Crystal, Space group, System, Functional, Remark, Result
TiNi martensite, -, -, PBEsol+DMFT, -, electronic specific-heat coefficient γ 2.870 mJ/(mol K²)
ZnAu2PdY4, R-3m, uniaxially strained by +2% along [11-20], PBEsol+DMFT, -, electronic specific-heat coefficient γ 9.888 mJ/(mol K²)
OsRuTlO6, Ima2, -, DFT (r2SCAN), -, energy above hull (E_hull) 43 meV atom⁻¹; cohesive energy per atom 4.78 eV/atom; DOS(EF) 0.27 per eV per atom; bare electronic specific heat coefficient γ 5.67 mJ/(mol K²); calculated density 7.63 g cm⁻³; formation enthalpy with spin-orbit coupling -1.041 eV/atom
Au9In4:Cu (4 Cu_Au per 36 Au sites), -, -, DFT (r2SCAN), -, ΔV/V on formation from the elements -6.53 %; ΔHf -0.154 eV/atom; formation energy relative to competing phases 0.023 eV/atom
NiTi2Te5, Cmcm, -, "PET-MAD, harmonic, on a structure that the potential relaxed and DFT didn't", -, MLIP ratio of the top to the bottom of the first phonon gap (1 if gapless) 1; vibrational zero-point energy calculated with a machine learning force field 24.0 meV atom⁻¹; vibrational contribution to the entropy at T = 298 K (ML potential) 328.0 J/(mol K)
In2Cu9Hf, R-3m, -, DFT (r2SCAN), -, energy above hull (E_hull) 38 meV atom⁻¹; cohesive energy per atom 3.91 eV/atom; DOS(EF) 0.50 per eV per atom; bare electronic specific heat coefficient γ 14.2 mJ/(mol K²); calculated density 9.74 g cm⁻³; formation enthalpy with spin-orbit coupling -0.058 eV/atom
amorphous Co63Fe11Ta12Ti14, -, -, DFT (r2SCAN), a learned potential made the glass; some cells are partly ordered, S_vib(300 K) 3.79 k_B per atom; zero-point vibrational energy 34.1 meV atom⁻¹
PrCuS2, P21/c, -, DFT (r2SCAN), -, CV at 50 K 30.0 J/(mol K); CV at 100 K 61.2 J/(mol K); CV at 200 K 86.0 J/(mol K); CV at 298 K 93.2 J/(mol K); CV at 600 K 98.0 J/(mol K); CV at 1000 K 99.2 J/(mol K)
V2Fe2O7, C2/m, -, r²SCAN+U, -, phonon entropy at 50 K 20 J/(mol K); phonon entropy at 100 K 65 J/(mol K); phonon entropy at 200 K 156 J/(mol K); phonon entropy at 298 K 232 J/(mol K); phonon entropy at 600 K 395 J/(mol K); phonon entropy at 1000 K 527 J/(mol K)
Au3Pt2Pd2, C2/m, -, DFT (r2SCAN), -, energy above hull (E_hull) 69 meV atom⁻¹; cohesive energy per atom 4.27 eV/atom; DOS(EF) 0.92 per eV per atom; bare electronic specific heat coefficient γ 15.19 mJ/(mol K²); calculated density 17.6 g cm⁻³; formation enthalpy with spin-orbit coupling -0.020 eV/atom
Sc6ZnP2Se3, C2/m, -, DFT (r2SCAN), -, energy above hull (E_hull) 68 meV atom⁻¹; cohesive energy per atom 4.88 eV/atom; DOS(EF) 0.35 per eV per atom; bare electronic specific heat coefficient γ 10.0 mJ/(mol K²); calculated density 4.42 g cm⁻³
Ba2HfTe2S2, I4/mmm, -, r²SCAN+rVV10, -, CV at 50 K 84.0 J/(mol K); CV at 100 K 132.3 J/(mol K); CV at 200 K 159.6 J/(mol K); CV at 298 K 167.3 J/(mol K); CV at 600 K 172.9 J/(mol K); CV at 1000 K 173.6 J/(mol K)